DFT results

Crystal, Symmetry, Case, Method, Surface energy [J m-2]
(301)-oriented As₂Se₂S surface, "Pnma, no. 62", -, r2SCAN+rVV10, 0.26
(211)-oriented Mn₂Al₅ surface, "P4/mbm, no. 127", -, DFT (r2SCAN), 1.43
(100)-oriented TiPt₈ surface, "I4/mmm, no. 139", "terminated by 3 Pt, with TiPt₂ beneath", DFT (r2SCAN), 2.30
(401)-oriented Ti₄MoNi₃ surface, "Cmcm, no. 63", -, DFT-PBEsol, 2.12
(10-11)-oriented LaV₆Sn₆ surface, "P6/mmm, no. 191", slab thickness = 4.2 Å, DFT-PBEsol, 1.44
(211)-oriented cadmium telluride surface, "Pa-3, no. 205", -, r2SCAN+rVV10, 0.43
L10 MnPd, P4/mmm, "(100) surface, ending in half a plane of Mn over Pd", DFT (r2SCAN), 1.98
(11-20)-oriented BaAu₄Zn₆ surface, "P-6m2, no. 187", -, DFT (r2SCAN), 0.79